DFT results

Ba2BiAs [Cmcm] / r2SCAN+rVV10 (remark: metallic, and in good metals electrons carry most of the heat) / B/G ratio: 2.11 / speed of longitudinal sound waves: 2.91 km/s / vt: 1.56 km/s / mean sound velocity vm: 1.75 km/s / Debye temperature: 156 K / theoretical minimum κL: 0.30 W m-1 K-1
Co₃Cr(PO₄)₄ [Pm, #6] / r2SCAN+U / B/G ratio: 1.20 / speed of longitudinal sound waves: 6.27 km/s / vt: 3.94 km/s / mean sound velocity vm: 4.34 km/s / Debye temperature: 580 K / theoretical minimum κL: 1.6 W m-1 K-1
La₈Rh₂C [C2/m, #12] / r2SCAN (remark: metallic, and in good metals electrons carry most of the heat) / B/G ratio: 1.75 / speed of longitudinal sound waves: 2.33 km/s / vt: 1.33 km/s / mean sound velocity vm: 1.48 km/s / Debye temperature: 140 K / theoretical minimum κL: 0.28 W m-1 K-1
alpha-SnSe [Pnma] / r2SCAN+rVV10 / B/G ratio: 1.56 / speed of longitudinal sound waves: 3.06 km/s / vt: 1.80 km/s / mean sound velocity vm: 1.99 km/s / Debye temperature: 197 K / theoretical minimum κL: 0.41 W m-1 K-1 [experimental value: longitudinal speed of sound 2730 m/s, or 2.73 km/s (ultrasonic pulse echo), transverse speed of sound 1250 m/s, or 1.25 km/s (ultrasonic pulse echo), Debye temperature 210 K (orthorhombic, 80 K)]